Computed values

Crystal & Symmetry & System & Functional & Sommerfeld constant [mJ/(mol K²)] \\
\hline
RuB2 & Pmmn & (110) surface, 4.9 Å film & PBEsol+DMFT & 3.270 \\